Computed values

CrMnCo2 (I4/mmm) / DFT-r2SCAN / total spin moment: 0.00 μB per formula unit
potassium sodium aluminum sulfide (K4NaAlS4) (I222) / DFT-r2SCAN / total spin moment: 0.00 μB per formula unit
mercury zinc telluride (Hg2ZnTe3) (Cc) / r²SCANh / net magnetic moment: 0.00 μB/formula unit
Ac1 Ge1 Rb1 Se4 (P2_1) / r²SCAN+rVV10 / net magnetic moment: 0.00 μB/formula unit
VZrPtS6 (P3m1) / DFT-PBEsol (remark: another spin order may be lower) / magnetic moment: 1.08 μB/formula unit
CaCuH3 (Pm-3m) / DFT-PBEsol / total spin moment: 0.00 μB/formula unit
lutetium ruthenium iridium arsenide (Lu4Ru4Ir3As6) (I4/mmm) / DFT-PBE / total magnetic moment: 0.00 μB per formula unit
iron cobalt aluminum germanide (FeCoAlGe) (F-43m) / DFT-r2SCAN / total magnetic moment: 0.00 μB/formula unit
vanadium niobium oxide (VNbO4) (I-4m2) / DFT-PBE (remark: another spin order may be lower) / magnetic moment: 1.84 μB per formula unit
TlBi16Mg7O48 (Fmmm) / DFT-PBEsol / total spin moment: 0.00 μB/formula unit
LaUW2B8 (Amm2) / DFT-PBEsol / total spin moment: 0.43 μB/formula unit
intermetallic Li3In (Fm-3m) / DFT-r2SCAN / net magnetic moment: 0.00 μB per formula unit
sodium lithium tungsten oxide (Na4Li2W3O12) (C2/c) / DFT-r2SCAN / magnetic moment: 0.00 μB per formula unit
Zn3Be2Te5 (Imm2) / DFT-HSE06 / magnetic moment per formula unit: 0.00 μB
barium strontium manganese oxide (Ba2SrMn2O8) (R-3m) / optB88-vdW+U (remark: another spin order may be lower) / total magnetic moment: 4.00 μB per formula unit
gallium hafnium nitride (GaHfN2) (P2/m) / DFT-r2SCAN / total spin moment per formula unit: 0.00 μB
rhodium(III) iodide (C2/m) / r²SCAN+rVV10 / magnetic moment: 0.00 μB/formula unit
intermetallic CoSn (Pm-3m) / DFT-PBEsol (remark: another spin order may be lower) / magnetic moment: 0.60 μB/formula unit
tungsten trioxide (R3c) / r²SCAN+rVV10 / magnetic moment per formula unit: 0.00 μB
CuAl31O48 (R3) / DFT-r2SCAN (remark: the magnetic order is undecided) / net magnetic moment: 2.00 μB per formula unit
europium aluminum tantalum oxide (Eu2AlTaO6) (I4/m) / DFT-PBE / magnetic moment per formula unit: 14.0 μB
Al2F7 (I-4m2) / DFT-r2SCAN / magnetic moment per formula unit: 0.00 μB
Ba1 Mg2 O7 Si2 (Cmcm) / DFT-r2SCAN / total spin moment: 0.00 μB per formula unit
Fe2CoNi (P4/mmm) / DFT-PBEsol / net moment: 7.11 μB/formula unit